Computed values

DFT (r2SCAN) gives Fe3Rh [Immm, no. 71] an interband ε2 (3 eV) of 18 and an interband ε2 (5 eV) of 6.7.

DFT (r2SCAN) gives Mn2Pd8Zn [C2/m] a net moment of 0.00 μB per atom.

r2SCAN+rVV10 gives AuF2 [Immm] (at 300 K) a lattice thermal conductivity (a) of 20 W/(m K), a lattice thermal conductivity (b) of 1.6 W/(m K) and a lattice thermal conductivity (c) of 1.9 W/(m K).

DFT (r2SCAN) gives Ni4AgIn [F-43m, no. 216] a mean Bader charge (Ni) of -0.16 e, a mean Bader charge (Ag) of -0.04 e and a mean Bader charge (In) of 0.70 e.

HSE06+D3(BJ) predicts that TiTaSTe3 [P3m1] has a volume of 22.8 Å³ per atom.

r2SCAN+rVV10 gives CsNaSe [P4/nmm, no. 129] a mean electron mass of 0.27 electron masses.

HSE06+SOC gives electrons in Ba2InAsS5 [Cmc21] a highest power factor over relaxation time (300 K) of 12 ×10¹⁰ W/(m K² s), a highest power factor over relaxation time (600 K) of 23 ×10¹⁰ W/(m K² s) and a highest power factor over relaxation time (900 K) of 30 ×10¹⁰ W/(m K² s).

EAM (force field) predicts that Co3Pd2Ni3 [P3m1, no. 156] has a shear modulus (Hill average) of 55.12 GPa, a Young's modulus (Hill average) of 148.2 GPa, an elastic constant C11 of 246.6 GPa, an elastic constant C12 of 140.5 GPa, an elastic constant C13 of 100.2 GPa and an elastic constant C33 of 254.3 GPa.